First-principles data

Mo<sub>3</sub>WO<sub>12</sub> (P4, #75)
functional: MACE-MPA-0 (machine-learned potential)
unit cell volume (16 atoms): 231.8 Å³

Y<sub>2</sub>Ni<sub>3</sub>RuGa<sub>4</sub> (P-4m2, #115)
functional: r2SCAN
unit cell volume (10 atoms): 164.0 Å³

NbGe<sub>2</sub> (Cmcm, #63)
functional: PET-OMAD-S (machine-learned potential)
unit cell volume (12 atoms): 194.8 Å³

Ti3Pt2C2 (P63mc)
functional: r2SCAN
unit cell volume (Z = 2): 176.8 Å³

Al<sub>2</sub>SiO<sub>5</sub> (C2/c, #15)
functional: PBE
unit cell volume (Z = 4): 278.4 Å³

BaCaTiRuO<sub>6</sub> (Pmmm, #47)
functional: PBE
unit cell volume: 125.2 Å³
number of formula units Z: 1

Ca3Fe2Si3O12 (Ia-3d)
functional: r2SCAN+U
unit cell volume (160 atoms): 1758 Å³
volume per atom: 10.99 Å³

AuCl<sub>3</sub> (P2<sub>1</sub>/c, #14)
functional: revTPSS
remark: it relaxed far from the starting structure
unit cell volume (16 atoms): 628.6 Å³
volume per atom: 39.29 Å³

MgPt<sub>3</sub>O<sub>6</sub> (Cmmm, #65)
functional: r2SCAN
unit cell volume (Z = 2): 224.0 Å³
volume per atom: 11.20 Å³

IrMnTe<sub>4</sub> (P2/m, #10)
functional: rVV10
unit cell volume: 158.1 Å³
number of atoms in the cell: 6

Ni21Ga2B6 (Fm-3m)
functional: PBE
unit cell volume (Z = 4): 1144 Å³

Ag2SnSbSe4 (P2/m)
functional: PBEsol
unit cell volume: 180.0 Å³
number of formula units Z: 1
volume per atom: 22.49 Å³